First-principles data

orthorhombic TiBaTe2H2 (Pmm2) by DFT-PBEsol => conventional cell volume (6 atoms) 115.7 Å³
rhombohedral AlIn2Sc2N5 (R3m) by DFT-PBEsol => cell volume (hexagonal axes) 334.8 Å³, number of atoms in the cell 30
cubic HgPbCs2F6 (Fm-3m) by r²SCANh => cell volume V (40 atoms) 828.0 Å³, volume per atom 20.70 Å³
tetragonal NaCsPo (P4/nmm) by hybrid DFT (HSE06) => unit cell volume 260.6 Å³, number of formula units Z 2
Pt3Ag2 (Cmc21) by DFT (r2SCAN) => unit cell volume 640.4 Å³, number of atoms in the cell 40
rhombohedral PdCoO3 (R-3) by r²SCAN+U => cell volume (hexagonal axes, 30 atoms) 315.6 Å³
tetragonal Rh3IrCr4 (I4/mmm) by hybrid DFT (HSE06) => unit cell volume (16 atoms) 199.4 Å³
orthorhombic CoLi3O4 (Cmmm) by hybrid DFT (HSE06) (remark: not the ground state) => unit cell volume 127.3 Å³, number of atoms in the cell 16, volume per atom 7.956 Å³
tetragonal Pt6MgSb (P4/mmm) by DFT (r2SCAN) => cell volume V (8 atoms) 126.4 Å³, volume per atom 15.80 Å³
tetragonal Fe2BaP2 (I4/mmm) by revPBE => unit cell volume (Z = 2) 183.7 Å³, volume per atom 18.37 Å³
Y2HfN3 (I4/mmm) by DFT (r2SCAN) => cell volume V (12 atoms) 161.6 Å³, volume per atom 13.47 Å³
hexagonal GaHf4GeSi2 (P-6m2) by DFT (LDA) => volume of the conventional unit cell 150.7 Å³, number of atoms in the cell 8
rhombohedral tristrontium dibismuthide (R-3c) by r²SCAN+rVV10 => volume of the conventional unit cell (hexagonal axes, Z = 6) 1366 Å³, volume per atom 45.54 Å³
orthorhombic PtCe (Cmcm) by rev-vdW-DF2 => conventional cell volume 185.8 Å³, number of atoms in the cell 8
trigonal Be2LiNaP2 (P-3m1) by MS1 => unit cell volume 92.54 Å³, number of atoms in the cell 6
monoclinic CrTeSe4 (P2/m) by vdW-DF-cx => unit cell volume 136.9 Å³, number of formula units Z 1
monoclinic AuAgRh4La4 (C2/m) by DFT (r2SCAN) => unit cell volume 468.6 Å³, number of formula units Z 2, volume per atom 23.43 Å³
perovskite strontium ferrate(IV) by r²SCAN+rVV10 => cell volume 55.40 Å³, number of atoms in the cell 5
triclinic Ga2MgSe2Te2 (P1) by DFT (LDA) => unit-cell volume (Z = 1) 192.3 Å³
orthorhombic In5Zn3La2 (Ibam) by DFT (r2SCAN) => cell volume 952.4 Å³, number of atoms in the cell 40
Hf5W (P4/mmm) by DFT (r2SCAN) => volume of the conventional unit cell (6 atoms) 126.9 Å³
cubic AgNi7 (Fm-3m) by DFT (r2SCAN) => unit cell volume 363.9 Å³, number of formula units Z 4
FeSi-type ruthenium monosilicide by PW91 => unit cell volume 107.7 Å³, number of atoms in the cell 8
tetragonal ZrHfSi (P4/nmm) by DFT (LDA) => unit-cell volume (Z = 2) 109.2 Å³, volume per atom 18.19 Å³
monoclinic SnCoAg2 (Pm) by DFT-PBEsol => volume of the unit cell 131.1 Å³, number of atoms in the cell 8
monoclinic BiSbS3 (C2/m) by rev-vdW-DF2 => volume of the conventional unit cell 498.3 Å³, number of atoms in the cell 20
orthorhombic AlGaN2 (Pmn21) by DFT-PBE => cell volume 179.1 Å³, number of formula units Z 4
Zr2TiIn (P4/mmm) by DFT-PBE => unit cell volume (4 atoms) 84.00 Å³, volume per atom 21.00 Å³
tetragonal CuRuZr2 (P4/mmm) by DFT (r2SCAN) => unit cell volume 69.28 Å³, number of atoms in the cell 4
BaIr2In3 (Cmcm) by r²SCAN+rVV10 => conventional cell volume (24 atoms) 555.6 Å³
TaCo2 (Cmmm) by SevenNet-0 (machine-learned potential) => cell volume V 152.2 Å³, number of formula units Z 4, volume per atom 12.68 Å³
cubic PtCr3N (Pm-3m) by MS-B86bl (remark: not the ground state; doubtful) => conventional cell volume (5 atoms) 55.17 Å³, volume per atom 11.03 Å³